DFT results

- Mo3Sb4Te2S6 (P-6m2): DFT-PBEsol conventional cell volume 328.2 Å³, number of atoms in the cell 15
- CaCu4Cd (#216): PBEsol+D3(BJ) volume of the unit cell (24 atoms) 344.8 Å³